Simulation summary

Q: What does r2SCAN+rVV10 give for CdSb6S8I4 in P-1?
A: The second-order elastic constant C24 is 1.7 GPa, the second-order elastic constant C25 is -3.0 GPa, the second-order elastic constant C26 is 2.3 GPa, the second-order elastic constant C34 is -0.7 GPa, the second-order elastic constant C35 is 4.3 GPa and the second-order elastic constant C36 is 0.8 GPa.

Q: What does r2SCAN give for half-Heusler RuZrTe?
A: The second-order elastic constant C11 is 247 GPa, the second-order elastic constant C12 is 103 GPa and the second-order elastic constant C44 is 63.5 GPa.

Q: What does r2SCAN give for Zr3SnS in Pnma?
A: The second-order elastic constant C44 is 70.5 GPa, the second-order elastic constant C55 is 66.6 GPa and the second-order elastic constant C66 is 92.6 GPa.

Q: What does r2SCAN+U give for Sr6YCr(BO3)6 in R-3?
A: The second-order elastic constant C11 is 142 GPa, the second-order elastic constant C12 is 49.5 GPa, the second-order elastic constant C13 is 61.3 GPa, the second-order elastic constant C33 is 203 GPa, the second-order elastic constant C44 is 49.4 GPa and the second-order elastic constant C14 is -0.6 GPa.

Q: What does r2SCAN+U give for MnCa5O6 in C2/m?
A: The second-order elastic constant C46 is 2.8 GPa.

Task: estimate the r2SCAN result for Sn2Pd4MgLa in R-3m.
Answer: second-order elastic constant C11 169 GPa, second-order elastic constant C12 97.2 GPa, second-order elastic constant C13 72.5 GPa, second-order elastic constant C33 118 GPa, second-order elastic constant C44 33.1 GPa and second-order elastic constant C14 -5.6 GPa

Task: estimate the r2SCAN result for LuPtIn in P-62m.
Answer: second-order elastic constant C11 174 GPa, second-order elastic constant C12 103 GPa, second-order elastic constant C13 97.2 GPa, second-order elastic constant C33 131 GPa and second-order elastic constant C44 57.2 GPa

Q: What does r2SCAN give for SnAlY in Cmcm?
A: The second-order elastic constant C44 is 30.7 GPa, the second-order elastic constant C55 is 29.0 GPa and the second-order elastic constant C66 is 57.3 GPa.

Task: estimate the r2SCAN result for RhNi7Fe4 in P-1.
Answer: second-order elastic constant C11 356 GPa, second-order elastic constant C12 168 GPa, second-order elastic constant C13 97.1 GPa, second-order elastic constant C22 280 GPa, second-order elastic constant C23 149 GPa and second-order elastic constant C33 336 GPa

Task: estimate the r2SCAN result for Ag2Ca3Sr4 in C2/m.
Answer: second-order elastic constant C11 27.8 GPa, second-order elastic constant C12 13.5 GPa, second-order elastic constant C13 13.6 GPa, second-order elastic constant C22 26.9 GPa, second-order elastic constant C23 15.1 GPa and second-order elastic constant C33 26.0 GPa

Q: What does r2SCAN+rVV10 give for La4GeS3 in I4/mmm?
A: The second-order elastic constant C11 is 186 GPa, the second-order elastic constant C12 is 23.3 GPa, the second-order elastic constant C13 is 23.0 GPa, the second-order elastic constant C33 is 189 GPa, the second-order elastic constant C44 is 28.4 GPa and the second-order elastic constant C66 is 30.0 GPa.

Task: estimate the r2SCAN result for Mg6YLa5 in Cmmm.
Answer: second-order elastic constant C11 74.8 GPa, second-order elastic constant C12 2.2 GPa, second-order elastic constant C13 29.5 GPa, second-order elastic constant C22 72.7 GPa, second-order elastic constant C23 29.9 GPa and second-order elastic constant C33 46.3 GPa

Task: estimate the r2SCAN+rVV10 result for C14H14Cu2I2N4 in P-1.
Answer: second-order elastic constant C11 23.6 GPa, second-order elastic constant C12 10.2 GPa, second-order elastic constant C13 14.3 GPa, second-order elastic constant C22 25.2 GPa, second-order elastic constant C23 8.3 GPa and second-order elastic constant C33 40.1 GPa

Q: What does r2SCAN+rVV10 give for BaTeSe3 in P2_1/c?
A: The second-order elastic constant C12 is 15.7 GPa, the second-order elastic constant C13 is 24.0 GPa, the second-order elastic constant C22 is 55.8 GPa, the second-order elastic constant C23 is 21.7 GPa and the second-order elastic constant C33 is 47.9 GPa.

Q: What does r2SCAN+rVV10 give for SiAs4Te7 in P-3m1?
A: The second-order elastic constant C11 is 102 GPa, the second-order elastic constant C12 is 22.1 GPa, the second-order elastic constant C13 is 22.5 GPa, the second-order elastic constant C33 is 38.6 GPa, the second-order elastic constant C44 is 26.2 GPa and the second-order elastic constant C14 is 13.0 GPa.

Q: What does r2SCAN give for CuIr2Ca2 in Immm?
A: The second-order elastic constant C11 is 179 GPa, the second-order elastic constant C12 is 103 GPa, the second-order elastic constant C13 is 38.4 GPa, the second-order elastic constant C22 is 275 GPa, the second-order elastic constant C23 is 62.3 GPa and the second-order elastic constant C33 is 139 GPa.